## Fe₂VB₂ (Pmmn, #59)
r2SCAN meta-GGA results
volume of the unit cell: 93.00 Å³
number of formula units Z: 2

## ZnHg2In3P3S3 (Cm)
PET-MAD-S 1.6+D3(BJ) (machine-learned potential) results
unit-cell volume: 585.5 Å³
number of atoms in the cell: 24

## Bi₂SnGaZnSb (Imm2, #44)
PET-OMat-S (machine-learned potential) results
cell volume V: 411.1 Å³
number of atoms in the cell: 12

## GaBiO₃ (Pca2₁, #29)
r2SCAN+U+rVV10 results
volume of the conventional unit cell (20 atoms): 272.8 Å³

## Th3CTe (Cmcm)
r2SCAN meta-GGA results
unit cell volume (20 atoms): 535.4 Å³

## Pt₂Ca₂Sr (Cmc2₁, #36)
r2SCAN meta-GGA results
volume of the unit cell: 538.4 Å³
number of formula units Z: 4

## CeNa₂Rb₂S₄ (C2/m, #12)
r2SCAN+rVV10 results
volume of the conventional unit cell: 489.6 Å³
number of atoms in the cell: 18
volume per atom: 27.20 Å³

## NbHf₂N₂ (R3m, #160)
r2SCAN meta-GGA results
cell volume V (hexagonal axes): 200.3 Å³
number of formula units Z: 3

## VLaSrO₄ (I4mm, #107)
r2SCAN meta-GGA results
unit cell volume (14 atoms): 188.3 Å³

## MnLi₂Cl₄ (Cmmm, #65)
r2SCAN+U+rVV10 results
unit cell volume (Z = 2): 271.0 Å³

## 3R-TaS2 (R3m)
PBE+D3(BJ) results
conventional cell volume (hexagonal axes, 9 atoms): 168.5 Å³

## GaAl₃Pd₂Sc₃ (P-6, #174)
TM results
conventional cell volume: 157.4 Å³
number of formula units Z: 1

## Ga3Al2Sb5 (Imm2)
PET-OMAD-S (machine-learned potential) results
cell volume V: 575.2 Å³
number of atoms in the cell: 20
volume per atom: 28.76 Å³

## WVO₅ (P1, #1)
r2SCAN meta-GGA results
unit-cell volume: 90.27 Å³
number of formula units Z: 1

## In₄CsCl₅ (I4/m, #87)
GGA-PBEsol results
cell volume V: 660.4 Å³
number of atoms in the cell: 20
volume per atom: 33.02 Å³

## Ni₃Fe (Pmmm, #47)
GGA-PBEsol results
unit-cell volume: 42.31 Å³
number of atoms in the cell: 4
volume per atom: 10.58 Å³

## NiMgSi₂O₆ (C2/c, #15)
r2SCAN+U results
volume of the unit cell: 428.4 Å³
number of formula units Z: 4
volume per atom: 10.71 Å³

## Al₃Zn₂Zr₃ (Cmcm, #63)
r2SCAN meta-GGA results
volume of the conventional unit cell (Z = 4): 578.6 Å³
volume per atom: 18.08 Å³

## Al₄HgAs₄Se (R3m, #160)
GGA-PBEsol results
unit cell volume (hexagonal axes): 717.0 Å³
number of formula units Z: 3

## TiWO₄ (Cmmm, #65)
GGA-PBEsol results
cell volume (Z = 2): 128.5 Å³

## YCs₃F₆ (R-3c, #167)
r2SCAN meta-GGA results
unit cell volume (hexagonal axes, 60 atoms): 1511 Å³

## Ba₂SSe (P4/mmm, #123)
r2SCAN meta-GGA results
conventional cell volume (4 atoms): 139.9 Å³

## SnSi₃GeC₃ (Cm, #8)
PET-MAD-S 1.6 (machine-learned potential) results
unit-cell volume (16 atoms): 225.4 Å³

## GaAgZr₆ (Pm-3, #200)
r2SCAN meta-GGA results
unit cell volume (Z = 1): 167.8 Å³

## Sc₂Gd₂Ge₂C (I4/mmm, #139)
r2SCAN meta-GGA results
cell volume (14 atoms): 296.0 Å³

## AlAuSr (P-6m2, #187)
r2SCAN meta-GGA results
unit cell volume: 77.73 Å³
number of atoms in the cell: 3

## InSc3O6 (Cm)
GGA-PBE results
conventional cell volume: 273.0 Å³
number of formula units Z: 2

## In2PSb (R3m)
GGA-PBEsol results
unit-cell volume (hexagonal axes, 12 atoms): 358.3 Å³
volume per atom: 29.86 Å³

## cobalt pyrovanadate (P-1, #2)
r2SCAN meta-GGA results
cell volume V: 267.1 Å³
number of atoms in the cell: 22

## YCeO₂I₂ (P4mm, #99)
r2SCAN+rVV10 results
volume of the unit cell: 147.9 Å³
number of formula units Z: 1
volume per atom: 24.65 Å³

## La₂Sr₂O₅ (Cmce, #64)
r2SCAN+D3(BJ)-ATM results
unit cell volume: 569.3 Å³
number of formula units Z: 4

## cubic strontium stannate
r2SCAN meta-GGA results
unit cell volume (5 atoms): 66.62 Å³